- SrMgBi<sub>2</sub> in P4/nmm, tetragonal: r2SCAN+rVV10 energy above the ground-state hull 11 meV atom⁻¹, cohesive energy 2.95 eV/atom, total DOS at the Fermi energy 0.23 per eV per atom, bare electronic specific heat coefficient γ 2.16 mJ/(mol K²), calculated density 6.96 g/cm³, formation energy with SOC -0.717 eV/atom
- MnSc<sub>3</sub>Se<sub>6</sub> in R3, rhombohedral: r²SCAN energy above the ground-state hull 92 meV atom⁻¹, cohesive energy 4.63 eV/atom, total DOS at the Fermi energy 0.40 per eV per atom, bare electronic specific heat coefficient γ 9.4 mJ/(mol K²), calculated density 4.68 g/cm³
- TiAl<sub>14</sub> in P4<sub>2</sub>/mnm, tetragonal: r²SCAN energy above the ground-state hull 103 meV atom⁻¹, cohesive energy 3.68 eV/atom, total DOS at the Fermi energy 0.39 per eV per atom, bare electronic specific heat coefficient γ 13.8 mJ/(mol K²), calculated density 2.90 g/cm³
- W2FeB2 in Immm: r²SCAN energy above the ground-state hull 16 meV atom⁻¹, cohesive energy 6.96 eV/atom, total DOS at the Fermi energy 0.41 per eV per atom, bare electronic specific heat coefficient γ 4.85 mJ/(mol K²), calculated density 14.3 g/cm³, formation energy with SOC -0.348 eV/atom
- Sr<sub>2</sub>MgAl<sub>2</sub> in Immm, orthorhombic: r²SCAN energy above the ground-state hull 78 meV atom⁻¹, cohesive energy 2.65 eV/atom, total DOS at the Fermi energy 0.56 per eV per atom, bare electronic specific heat coefficient γ 6.55 mJ/(mol K²), calculated density 2.78 g/cm³
- YAgIn<sub>5</sub> in P4/mmm, tetragonal: r²SCAN energy above the ground-state hull 38 meV atom⁻¹, cohesive energy 3.00 eV/atom, total DOS at the Fermi energy 0.39 per eV per atom, bare electronic specific heat coefficient γ 6.37 mJ/(mol K²), calculated density 7.43 g/cm³
- Ti2Rh3Pt3 in Pmmm: r²SCAN energy above the ground-state hull 0.0 meV atom⁻¹, cohesive energy 6.20 eV/atom, total DOS at the Fermi energy 0.58 per eV per atom, bare electronic specific heat coefficient γ 10.96 mJ/(mol K²), calculated density 14.24 g/cm³, formation energy with SOC -0.856 eV/atom
- Cu<sub>3</sub>Au<sub>5</sub> in P4/mmm, tetragonal: r²SCAN energy above the ground-state hull 0.0 meV atom⁻¹, cohesive energy 3.65 eV/atom, total DOS at the Fermi energy 0.28 per eV per atom, bare electronic specific heat coefficient γ 5.36 mJ/(mol K²), calculated density 15.94 g/cm³, formation energy with SOC -0.057 eV/atom
- ε-ZrH2 in I4/mmm: r²SCAN energy above the ground-state hull 0.0 meV atom⁻¹, cohesive energy 4.09 eV/atom, total DOS at the Fermi energy 0.18 per eV per atom, bare electronic specific heat coefficient γ 1.29 mJ/(mol K²), calculated density 5.64 g/cm³ [observed: cohesive energy = 4.19 eV per atom, density = 5.61 g/cm³ (298 K)]
- ScMn<sub>2</sub>Si<sub>2</sub> in I4/mmm, tetragonal: r²SCAN energy above the ground-state hull 0.0 meV atom⁻¹, cohesive energy 4.54 eV/atom, total DOS at the Fermi energy 0.39 per eV per atom, bare electronic specific heat coefficient γ 4.60 mJ/(mol K²), calculated density 4.78 g/cm³
- LaIrAl<sub>6</sub> in P4/mmm, tetragonal: r²SCAN energy above the ground-state hull 15 meV atom⁻¹, cohesive energy 4.68 eV/atom, total DOS at the Fermi energy 0.31 per eV per atom, bare electronic specific heat coefficient γ 5.84 mJ/(mol K²), calculated density 5.28 g/cm³, formation energy with SOC -0.598 eV/atom
- Y<sub>7</sub>Au<sub>2</sub>Te<sub>2</sub> in Imm2, orthorhombic: r²SCAN energy above the ground-state hull 0.0 meV atom⁻¹, cohesive energy 4.63 eV/atom, total DOS at the Fermi energy 0.66 per eV per atom, bare electronic specific heat coefficient γ 17.2 mJ/(mol K²), calculated density 6.80 g/cm³, formation energy with SOC -0.984 eV/atom
- BaPdCuSn<sub>2</sub> in I-4m2, tetragonal: r²SCAN energy above the ground-state hull 62 meV atom⁻¹, cohesive energy 3.85 eV/atom, total DOS at the Fermi energy 0.52 per eV per atom, bare electronic specific heat coefficient γ 6.10 mJ/(mol K²), calculated density 7.34 g/cm³, formation energy with SOC -0.535 eV/atom
- Ba<sub>4</sub>CrPa<sub>3</sub>O<sub>12</sub> in Im-3m, cubic: r²SCAN energy above the ground-state hull 133 meV atom⁻¹, cohesive energy 6.56 eV/atom, total DOS at the Fermi energy 0.64 per eV per atom, bare electronic specific heat coefficient γ 30.2 mJ/(mol K²), calculated density 7.51 g/cm³, formation energy with SOC -3.330 eV/atom
- Mn<sub>2</sub>NiIr<sub>9</sub> in P4/mmm, tetragonal: r²SCAN energy above the ground-state hull 47 meV atom⁻¹, cohesive energy 6.40 eV/atom, total DOS at the Fermi energy 0.90 per eV per atom, bare electronic specific heat coefficient γ 25.4 mJ/(mol K²), calculated density 19.06 g/cm³, formation energy with SOC -0.141 eV/atom
- Mg2Ni2Al3 in C2/m: r²SCAN energy above the ground-state hull 67 meV atom⁻¹, cohesive energy 3.75 eV/atom, total DOS at the Fermi energy 0.28 per eV per atom, bare electronic specific heat coefficient γ 4.62 mJ/(mol K²), calculated density 3.80 g/cm³
- Cr2VS4 in Pbam: r²SCAN energy above the ground-state hull 70 meV atom⁻¹, cohesive energy 4.44 eV/atom, total DOS at the Fermi energy 0.38 per eV per atom, bare electronic specific heat coefficient γ 6.30 mJ/(mol K²), calculated density 3.98 g/cm³
- Ti<sub>4</sub>BBi in P2<sub>1</sub>/m, monoclinic: r²SCAN energy above the ground-state hull 104 meV atom⁻¹, cohesive energy 4.86 eV/atom, total DOS at the Fermi energy 0.70 per eV per atom, bare electronic specific heat coefficient γ 9.90 mJ/(mol K²), calculated density 6.93 g/cm³, formation energy with SOC -0.304 eV/atom
- Nb<sub>2</sub>VPt in P4<sub>2</sub>/mmc, tetragonal: r²SCAN energy above the ground-state hull 24 meV atom⁻¹, cohesive energy 6.25 eV/atom, total DOS at the Fermi energy 0.92 per eV per atom, bare electronic specific heat coefficient γ 8.72 mJ/(mol K²), calculated density 10.93 g/cm³, formation energy with SOC -0.452 eV/atom
- VPtGa in Cmmm: r²SCAN energy above the ground-state hull 60 meV atom⁻¹, cohesive energy 4.97 eV/atom, total DOS at the Fermi energy 0.44 per eV per atom, bare electronic specific heat coefficient γ 3.12 mJ/(mol K²), calculated density 12.09 g/cm³, formation energy with SOC -0.555 eV/atom
- Hf<sub>3</sub>NbN in Pm-3m, cubic: r²SCAN energy above the ground-state hull 67 meV atom⁻¹, cohesive energy 6.84 eV/atom, total DOS at the Fermi energy 0.51 per eV per atom, bare electronic specific heat coefficient γ 6.05 mJ/(mol K²), calculated density 12.14 g/cm³, formation energy with SOC -0.778 eV/atom
- MgAg<sub>4</sub> in Immm, orthorhombic: r²SCAN energy above the ground-state hull 23 meV atom⁻¹, cohesive energy 2.72 eV/atom, total DOS at the Fermi energy 0.27 per eV per atom, bare electronic specific heat coefficient γ 3.20 mJ/(mol K²), calculated density 8.65 g/cm³
- Sc4HfPt5 in P4/mmm: r²SCAN energy above the ground-state hull 55 meV atom⁻¹, cohesive energy 6.33 eV/atom, total DOS at the Fermi energy 0.65 per eV per atom, bare electronic specific heat coefficient γ 15.3 mJ/(mol K²), calculated density 12.37 g/cm³, formation energy with SOC -1.223 eV/atom
- BaMg<sub>2</sub>InSi in I4mm, tetragonal: r²SCAN energy above the ground-state hull 11 meV atom⁻¹, cohesive energy 2.91 eV/atom, total DOS at the Fermi energy 0.29 per eV per atom, bare electronic specific heat coefficient γ 3.40 mJ/(mol K²), calculated density 4.08 g/cm³